DFT results

## HfTi2Fe3Rh3Ga3 [Imm2]
r²SCAN results
unit cell volume: 322.8 Å³
number of atoms in the cell: 24

## ZnSeS [P213]
HSEsol results
cell volume V (12 atoms): 223.3 Å³

## BaSr2NiSi2O8 [P-3m1]
CAM-B3LYP results
unit cell volume: 183.7 Å³
number of atoms in the cell: 14

## HfAgGa2 [P4/mmm]
rSCAN results
volume of the unit cell: 68.57 Å³
number of atoms in the cell: 4

## Fe3Co10Pd [P3m1]
EAM (force field) results
unit cell volume: 161.3 Å³
number of formula units Z: 1

## La2MgIn [Fm-3m]
r²SCAN results
conventional cell volume (16 atoms): 497.4 Å³
volume per atom: 31.09 Å³

## Na4CeO4 [C2/m]
r²SCAN results
volume of the conventional unit cell (18 atoms): 277.2 Å³
volume per atom: 15.40 Å³

## lepidocrocite-type VO(OH) [Cmc21]
r²SCAN+D4 results
unit-cell volume: 145.8 Å³
number of formula units Z: 4

## Mg2CdSn2S5 [I4/mmm]
vdW-DF-cx results
conventional cell volume: 425.7 Å³
number of formula units Z: 2

## Zr4S6SeTe [P3m1]
SCAN+rVV10 results
conventional cell volume: 291.3 Å³
number of formula units Z: 1
volume per atom: 24.27 Å³

## Mo2Mn2Fe2Si5 [Ibam]
r²SCAN results
unit cell volume (44 atoms): 541.2 Å³

## SrZnBiF [P4/nmm]
r²SCAN results
unit cell volume (Z = 2): 182.3 Å³

## L12 PdCu3 [Pm-3m]
PBE results
cell volume V (4 atoms): 51.20 Å³

## RbGdCdSe3 [Cmcm]
PBE+U results
volume of the conventional unit cell: 765.8 Å³
number of formula units Z: 4
volume per atom: 31.91 Å³

## Zn2GeSiAs4 [I-4]
r²SCAN results
unit cell volume: 351.8 Å³
number of atoms in the cell: 16

## MgGeN2 [P-6m2]
r²SCAN+D3(BJ) results
volume of the conventional unit cell (4 atoms): 43.22 Å³

## Ga3BNAs3 [Cm]
r²SCAN results
unit cell volume: 282.0 Å³
number of formula units Z: 2

## Sc2Ni2Si [C2/c]
r²SCAN results
volume of the unit cell: 304.3 Å³
number of formula units Z: 4

## TiSTe [C2/m]
LDA results
conventional cell volume: 270.7 Å³
number of formula units Z: 4
volume per atom: 22.55 Å³

## L11 PtAg [R-3m]
EAM (force field) results
unit cell volume (hexagonal axes): 91.85 Å³
number of atoms in the cell: 6

## In2GaAs3 [I-4m2]
PET-OMat-S (machine-learned potential) results
volume of the conventional unit cell: 331.9 Å³
number of atoms in the cell: 12

## Tl2Cr3Te6 [C2/m]
r²SCAN+rVV10 results
unit cell volume (Z = 2): 655.8 Å³
volume per atom: 29.81 Å³

## In3GaBi4 [Cm]
PET-OMAD-S (machine-learned potential) results
unit cell volume: 580.9 Å³
number of atoms in the cell: 16

## NiAu2Cu [Pmmm]
vdW-DF2 results
unit cell volume: 65.66 Å³
number of formula units Z: 1